First-principles data

compound & space group & theory & b [angstrom] & length of lattice vector c [angstrom] & calculated density [g cm⁻³] & mean nearest-neighbour distance [angstrom] & average nearest-neighbor distance around S (CN = 2) [angstrom] \\
\hline
F2 Ni1 S6 & P$\bar{1}$, #2 & rev-vdW-DF2 & 6.844 & 6.854 & 2.865 & 1.980 & 2.107 \\